AgInOS (space group P3m1)
functional: GGA-PBEsol
unit cell volume (Z = 1): 76.62 Å³

NaFeCr2O8 (space group C2/m)
functional: r²SCAN
unit cell volume (24 atoms): 319.0 Å³

LiCaGaAs2 (space group P3m1)
functional: r²SCAN
unit cell volume (5 atoms): 106.7 Å³

PdAl (space group R-3)
functional: r2SCAN+rVV10
unit-cell volume (hexagonal axes, 78 atoms): 1108 Å³
volume per atom: 14.21 Å³

ZrSi3C4 (space group P3m1)
functional: GGA-PBE
volume of the conventional unit cell: 91.52 Å³
number of formula units Z: 1

Hf2CN (space group Pmmn)
functional: GGA-PBEsol
cell volume V: 94.73 Å³
number of formula units Z: 2
volume per atom: 11.84 Å³

bismuth trisulfide (space group P2_1/m)
functional: r2SCAN+rVV10
unit-cell volume: 545.4 Å³
number of atoms in the cell: 20

LaAgZn2Al (space group Imm2)
functional: r²SCAN
unit cell volume: 205.1 Å³
number of atoms in the cell: 10